Calculated properties

When monoclinic AuRhS2 [P2/c, no. 13] is calculated with r2SCAN, the volume of the conventional unit cell is 148.1 Å³ and the number of formula units Z is 2.